Simulation summary

Fe$_2$TaSn [Fm$\bar{3}$m] was studied in DFT (r2SCAN), where its ⟨V$_{Bader}$⟩(Fe) equals 13.2 Å3, its ⟨V$_{Bader}$⟩(Ta) equals 14.9 Å3 and its ⟨V$_{Bader}$⟩(Sn) equals 17.5 Å3.
Within DFT (r2SCAN), NbPS [Immm] is found to have a B$_0$ of 150 GPa.
tetragonal PZT 50/50 (110) [perovskite (100)] on top of orthorhombic barium titanate (100) was studied in r2SCAN+rVV10, where its ideal work of separation equals 2.50 J m-2, its shortest interatomic distance across the interface equals 2.02 Å and its interface dipole potential equals 2.54 eV.
The (11$\bar{2}$0) face of SnGeSiO$_6$ [P312] (7.2 Å film) was studied in DFT (PBEsol) (remark: doubtful: this method may have relaxed the cell to another structure than the given one), where its VBM depth below vacuum equals 7.80 eV.
Ga$_4$AsPSb$_2$ [P$\bar{1}$] was studied in MACE-MPA-0 (machine-learned potential), where its enthalpy of mixing ΔH$_{mix}$ from the C2/m end members Ga$_2$PSb and Ga$_2$AsSb equals 3.852 meV/atom.
Ca$_3$Bi$_2$ (calcium bismuthide) [P$\bar{3}$m1] (at 600 K) was studied in r2SCAN+rVV10, where its median phonon mean free path for heat conduction equals 15 nm, its median v$_g$ (heat carriers) equals 2.0 km/s and its median heat-carrier lifetime equals 6.1 ps.
YTiS$_3$ [Pnma] was studied in DFT (r2SCAN), where its Drude plasma energy ħΩ_p equals 1.04 eV, its Fermi-surface rms average of v$_F$ equals 2.44 ×10⁵ m/s, its resistivity–mean free path product (ρλ) equals 114 ×10⁻¹⁶ Ω m², its smallest principal plasma frequency equals 0.76 eV, its plasma frequency along the direction where it is highest equals 1.17 eV and its best-axis ρλ equals 93.0 ×10⁻¹⁶ Ω m².
Lu2CCl2 [R-3m] was studied in PET-MAD-S 1.6+D3(BJ) (machine-learned potential), where its mean atomic volume equals 20.0 Å^3/atom.
Li8Ta2O9 [P-1] was studied in DFT (r2SCAN), where its elastic tensor component C$_{45}$ equals -2.5 GPa, its elastic tensor component C$_{46}$ equals 0.5 GPa and its elastic tensor component C$_{56}$ equals 1.0 GPa.
Mg3PtZn [Pmmn] was studied in DFT (r2SCAN), where its V$_{zz}$(Zn) equals -6.83 ×10²¹ V/m², its Zn quadrupolar asymmetry parameter η$_Q$ equals 0.60, its magnitude of C$_Q$(Zn) equals 20.1 MHz and its max. NQR freq. (Zn) equals 5.69 MHz.
LaSO [Cmce] was studied in DFT (PBEsol), where its median optical transition energy equals 6.479 eV.
Cr substituting for V in Ti5VN3 [Cmmm] (1 in 4) was studied in PBEsol+DMFT, where its largest paramagnetic-state d-shell local moment at long times equals 0.855 μ_B and its max. instantaneous d moment equals 2.230 μ_B.
Within r2SCAN with HSE06 band edges, V$_{Mg}$ in MgTeO$_4$ [P2/c] (in equilibrium with the phases into which the crystal would decompose) (remark: further charges may be stable) is found to have a defect formation energy of the +3 charge state for E$_F$ at the valence band edge of 3.17 eV, a defect formation energy of the +2 charge state for E$_F$ at the valence band edge of 3.60 eV, a defect formation energy of the +1 charge state for E$_F$ at the valence band edge of 4.62 eV, a defect formation energy of the -1 charge state for E$_F$ at the valence band edge of 6.36 eV and a defect formation energy of the -2 charge state for E$_F$ at the valence band edge of 8.38 eV.
Within r2SCAN+U, AgMn$_2$Cl$_6$ [P$\bar{3}$1m] is found to have a mean atomic volume of 22.5 Å^3/atom.
Within DFT (r2SCAN), YCu2In [Pmma] is found to have a bandwidth of hyperbolic dispersion of 0.00 eV and an average interband contribution to Im(ε) in the 800–2500 nm range of 40.
SrVP [P4/nmm] was studied in r2SCAN+rVV10, where its ⟨V$_{Bader}$⟩(Sr) equals 30.7 Å3, its ⟨V$_{Bader}$⟩(V) equals 11.9 Å3 and its ⟨V$_{Bader}$⟩(P) equals 28.6 Å3.
Within TASK, GaAsO$_3$ [R3m] is found to have an orientationally averaged effective hole mass (harmonic average) of 1.652 m_0.
ZrNi$_2$P$_2$ [I4/mmm] was studied in DFT (LDA), where its density of states within about 0.2 eV of the Fermi energy equals 0.352 states/eV per atom.
Within DFT (r2SCAN), CuSn [Cmcm] is found to have a DOS at E$_F$ of 0.31 per eV per atom.
Within DFT (r2SCAN), PdRhO$_2$ delafossite is found to have an elastic tensor component C$_{11}$ of 251 GPa, an elastic tensor component C$_{12}$ of 128 GPa, an elastic tensor component C$_{13}$ of 164 GPa, an elastic tensor component C$_{33}$ of 460 GPa, an elastic tensor component C$_{44}$ of 43.6 GPa and an elastic tensor component C$_{14}$ of -8.2 GPa.
Within r2SCAN+rVV10, C$_{10}$H$_{14}$CoN$_2$O$_{10}$P$_2$ [P2$_1$/c] is found to have a formation energy from the elements of -0.67 eV per atom.
Within DFT (r2SCAN), the (10$\bar{1}$0) face of SNAS (Sr$_3$Al$_3$NbSi$_2$O$_{14}$) (terminated by O over Sr) is found to have a surface formation energy of 1.08 J m-2.
Within DFT (r2SCAN), LaYAg$_2$As$_4$ [P4mm] is found to have a partial DOS of La 5d states at E$_F$ per eV and La atom of 0.14, a partial DOS of La 4f states at E$_F$ per eV and La atom of 0.056, a partial DOS of Y 4d states at E$_F$ per eV and Y atom of 0.13, a partial DOS of Ag 4d states at E$_F$ per eV and Ag atom of 0.051, a partial DOS of As 4s states at E$_F$ per eV and As atom of 0.021 and a partial DOS of As 4p states at E$_F$ per eV and As atom of 0.30.
Within DFT (r2SCAN), Pr4Mn8GeSi3C4 [Pmm2] is found to have a formation energy from the elements of -0.40 eV per atom.